Calculated properties

| Crystal | Symmetry | Functional | Result |
|---|---|---|---|
| Mg$_4$SnSiO$_8$ | P3m1 | MACE-MPA-0 (machine-learned potential) | unit cell volume 164.5 Å³; number of atoms in the cell 14 |
| Hf$_2$V | P4/nmm | r²SCAN | unit cell volume (6 atoms) 115.8 Å³ |
| In3AlP2As2 | Cmm2 | GGA-PBEsol | unit cell volume 405.5 Å³; number of atoms in the cell 16; volume per atom 25.34 Å³ |
| nickel diantimonide (NiSb$_2$) | I4/mcm | r²SCAN | unit cell volume 240.2 Å³; number of atoms in the cell 12 |